{"formula": "V₃MoO₆", "sg": "R3", "xc": "harmonic phonons (r2SCAN+U, with PBEsol+U's Born charges)", "lowest optical phonon frequency at Γ from r2SCAN+U (negative if imaginary) [cm⁻¹]": 205, "max. phonon frequency at q = 0 (r2SCAN+U, without NAC) [cm⁻¹]": 655, "minimum phonon frequency over cell-doubling q-points calculated with r2SCAN+U (negative values indicate imaginary modes) [cm⁻¹]": 79, "phonon ω_max (r2SCAN+U) [cm⁻¹]": 671, "average vibrational frequency from r2SCAN with a Hubbard U correction [cm⁻¹]": 368, "ratio of upper to lower edge of the lowest phonon band gap (r2SCAN+U, 1 if no gap)": 1.02}
{"formula": "TlBaVO₄", "sg": "Pnma", "xc": "DFT-r2SCAN", "average QTAIM atomic volume of Tl [Å³]": 27.8, "average QTAIM atomic volume of Ba [Å³]": 23.7, "average QTAIM atomic volume of V [Å³]": 7.3, "average QTAIM atomic volume of O [Å³]": 15.8}
{"formula": "Cu₂GeSeS₂", "sg": "Imm2", "xc": "DFT-r2SCAN", "average phonon frequency of the Cu atoms [cm⁻¹]": 118, "average phonon frequency of the Ge atoms [cm⁻¹]": 189, "average phonon frequency of the Se atoms [cm⁻¹]": 152, "average phonon frequency of the S atoms [cm⁻¹]": 276}
{"formula": "RuO₂F", "sg": "Pnna", "case": "at 300 K", "xc": "DFT-r2SCAN", "phonon thermal conductivity in the a direction inside one 100 nm grain [W m-1 K-1]": 9.8, "κ_L ∥ b (within one 100 nm grain) [W m-1 K-1]": 4.5, "lattice thermal conductivity along the c axis within a single 100 nm grain [W m-1 K-1]": 4.5}
{"formula": "Cs3Ag(PO4)2", "sg": "C2/m", "xc": "DFT-r2SCAN", "hole effective mass at 9 degrees from the crystallographic c direction [m₀]": 5.2, "effective mass of holes in the b direction [m₀]": 5.2, "effective mass of holes at 9° to the bc-plane normal [m₀]": 30}
{"formula": "PbHg₂O₄", "sg": "Pbam", "xc": "DFT-r2SCAN", "net spin moment [μ_B/atom]": 0.00}
{"formula": "La2BiNF", "sg": "I-4m2", "xc": "DFT-r2SCAN", "mean ε2 over 800–2500 nm (interband only, no Drude term)": 1.1}
{"formula": "TiRu2O6", "sg": "P21/c", "case": "double counting: following, bands: r2scan, kelvin: 600", "xc": "r2SCAN+DMFT at 600 K", "relative change in ρ at one-tenth of the assumed scattering rate [%]": 34, "κ_el (DMFT, PM phase, T = 600 K) [W m-1 K-1]": 7.1}